DFT results

Q: What does r²SCAN give for TiNb3V (space group P21/m)?
A: The field gradient Vzz (Ti) is 0.33 ×10²¹ V/m², the field gradient's asymmetry (Ti) is 0.98, the quadrupole coupling size (Ti) is 1.98 MHz, the highest NQR line (Ti) is 0.380 MHz, the field gradient Vzz (V) is 0.59 ×10²¹ V/m² and the field gradient's asymmetry (V) is 0.98.

Task: estimate the HSE result for N at the O position in trigonal BaNbSbO6 (space group #163).
Answer: transition level above valence band (0/-1) 2.10 eV and transition level below conduction band (0/-1) 2.10 eV

Q: What does r²SCAN+U+rVV10 give for NiPdF2 (space group R-3m)?
A: The largest spin moment within a sphere is 1.72 μB.

Task: estimate the HSE06+D3(BJ) result for orthorhombic C4H10N2O4 (space group #56) (+2% isotropic strain within the (010) plane).
Answer: computed band gap 7.0 eV

Task: estimate the r²SCAN result for orthorhombic Pd-Pt-Bi compound Pd5Pt6Bi (space group #71).
Answer: reflectance (450 nm) 62 %, reflectance (550 nm) 68 %, reflectance (633 nm) 70 % and reflectance (650 nm) 70 %

Task: estimate the r²SCAN + SOC result for n-type conduction in orthorhombic GeO (space group #29).
Answer: highest power factor over relaxation time (with a coefficient of at least 100 microvolt per K, 300 K) 24 ×10¹⁰ W/(m K² s)

Q: What does r²SCAN give for rhombohedral Ti-V compound Ti7V6 (space group #166)?
A: The resistivity times mean free path along worst axis is 32.7 ×10⁻¹⁶ Ω m² and the spin polarisation of current is 23 %.

Task: estimate the r²SCAN+rVV10 shifted to the HSE06 gap result for BaCaCdP2 (space group Cmc21).
Answer: refractive index at 589 nm (along a) 3.48, refractive index at 589 nm (along b) 3.72 and refractive index at 589 nm (along c) 3.32

Task: estimate the GGA-PBEsol result for monoclinic ordered GeTe0.5Se0.5 (space group #6).
Answer: shear modulus (Hill average) 29.40 GPa, Young's modulus (Hill average) 71.89 GPa, highest zone-centre vibration of the computed cell 154.9 cm⁻¹, energy of mixing from GeTe and GeSe in the R3m structure 24.59 meV/atom, Poisson's ratio (Hill average) 0.223 and longitudinal speed of sound in a polycrystal 3.714 km/s

Q: What does r²SCAN give for a defect pair of C at the O position and Sn at the In position in bixbyite In2O3 (space group #206)?
A: The metastable transition level above valence band (+4/+3) is 1.27 eV, the metastable transition level above valence band (+3/+2) is 1.02 eV, the metastable transition level above valence band (+2/+1) is 1.64 eV and the metastable transition level above valence band (+1/0) is 1.38 eV.

Task: estimate the r²SCAN+rVV10 result for C10H11ClN2OS (space group P-1).
Answer: electrons per atom (filled shells, N 2p) 3.7, band centre from the valence band top (filled shells, N 2p) -6.25 eV, electrons per atom (filled shells, S 3p) 4.4, band centre from the valence band top (filled shells, S 3p) -1.23 eV, electrons per atom (filled shells, Cl 3p) 5.2 and band centre from the valence band top (filled shells, Cl 3p) -2.73 eV

Task: estimate the r²SCAN+rVV10 with HSE06 band edges result for Sb on Ga's site in GaAl2Sb3 (space group Cc) (remark: further charges may be stable).
Answer: transition level above valence band (+2/+1) 0.43 eV, transition level below conduction band (+2/+1) 1.15 eV, transition level above valence band (+1/0) 0.79 eV and transition level below conduction band (+1/0) 0.79 eV

Q: What does GGA-PBEsol give for rhombohedral magnesium hafnium arsenide (MgHfAs2) (space group #166)?
A: The shear modulus is 46 GPa and the Young's modulus is 116 GPa.

Q: What does r²SCAN give for cubic palladium bismuth arsenide (PdBiAs) (space group #198)?
A: The computed band gap is 0.0 eV.

Q: What does SevenNet-0 (machine-learned potential) give for wolframite-type ScTaO4?
A: The lowest optical phonon at the zone centre (negative if imaginary) is 97.74 cm⁻¹.

Task: estimate the HSE06+D3(BJ) result for monoclinic SnGe5P6 (space group #8) (at p = 3 GPa).
Answer: density of states within about 0.4 eV of the Fermi level 0.054 states/eV per atom

Q: What does r²SCAN give for Sc6Cu5Ag (space group Cmmm)?
A: The elastic constant (C44) is 49.8 GPa, the elastic constant (C55) is 49.8 GPa and the elastic constant (C66) is 31.4 GPa.

Task: estimate the r²SCAN result for Y2PdPt3Al4 (space group P-4m2).
Answer: volume 18 Å³/atom

Task: estimate the r²SCAN+U+rVV10 result for trigonal potassium calcium manganese bromide (KCaMnBr6) (space group #163).
Answer: nearest neighbours (Mn–Br) 2.60 Å, nearest neighbours (Ca–Br) 2.87 Å and nearest neighbours (K–Br) 3.22 Å

Task: estimate the r²SCAN result for orthorhombic Ba-Pd-Pt-Sn compound Ba2PdPtSn4 (space group #38).
Answer: bulk modulus 56 GPa

Task: estimate the r²SCAN result for YRh2GeSi (space group I4mm).
Answer: volume 17 Å³/atom

Task: estimate the r²SCAN+rVV10 result for the (010) surface plane of monoclinic mercury indium telluride (HgIn4Te3) (space group #13).
Answer: surface energy 0.4 J/m2

Task: estimate the r²SCAN result for orthorhombic Mg-Zr-Ag-Sn compound MgZrAgSn (space group #47).
Answer: mean Bader charge (Mg) 1.50 e, mean Bader charge (Zr) 1.08 e, mean Bader charge (Ag) -1.25 e and mean Bader charge (Sn) -1.33 e

Q: What does r²SCAN+rVV10 give for a neutral Co vacancy defect (14-fold site) in tetragonal Fe-Co-Ga compound FeCo4Ga3 (space group #123) (32-atom host supercell, chemical potentials taken from the elemental phases) (remark: doubtful)?
A: The formation energy is 1.1 eV.

Q: What does r²SCAN+U give for monoclinic lithium molybdenum fluoride (LiMoF6) (space group #12)?
A: The mean spins with what they induce (Mo) is 1 μB.

Q: What does r²SCAN+rVV10 give for the (0001) surface of Na2Ca2N (space group P-3m1)?
A: The surface energy is 0.4 J/m2.

Task: estimate the DD-RSH-CAM result for a Sc-on-Sr antisite in monoclinic strontium scandium fluoride (SrSc2F8) (space group #12).
Answer: transition level above valence band (+1/0) 9.28 eV, transition level below conduction band (+1/0) 2.67 eV, transition level above valence band (0/-1) 11.07 eV and transition level below conduction band (0/-1) 0.87 eV

Q: What does r²SCAN+rVV10 give for Ti3VSe8 (space group R-3m)?
A: The states at the Fermi level per eV per atom of its element (Ti 3d) is 0.32, the states at the Fermi level per eV per atom of its element (V 3d) is 1.41 and the states at the Fermi level per eV per atom of its element (Se 4p) is 0.18.

Q: What does r²SCAN give for hexagonal Y-Sn compound Y5Sn4 (space group #193)?
A: The plasma frequency is 1.91 eV, the rms Fermi velocity is 2.62 ×10⁵ m/s, the resistivity times mean free path is 39.8 ×10⁻¹⁶ Ω m², the lowest plasma frequency is 1.46 eV, the highest plasma frequency is 2.58 eV and the resistivity times mean free path along best axis is 23.7 ×10⁻¹⁶ Ω m².

Q: What does r²SCAN give for Ni7Pd (space group P-6m2)?
A: The bulk modulus is 205 GPa.

Q: What does r²SCAN with HSE06 band edges give for Cl at the O position in monoclinic zirconium titanium oxide (Zr5Ti7O24) (space group #7) (Wyckoff site 2a, (x, y, z) = (0.28, 0.18, 0.07), atomic chemical potentials minimizing the defect formation energy) (remark: further charges may be stable)?
A: The formation energy with Fermi level in mid gap is 1.01 eV.

Q: What does r²SCAN give for rhombohedral potassium lithium gallium germanide (KLi2Ga2Ge2) (space group #166)?
A: The states at the Fermi level per eV per atom of its element (Ga 4s) is 0.013, the states at the Fermi level per eV per atom of its element (Ga 4p) is 0.17, the states at the Fermi level per eV per atom of its element (Ge 4s) is 0.017 and the states at the Fermi level per eV per atom of its element (Ge 4p) is 0.36.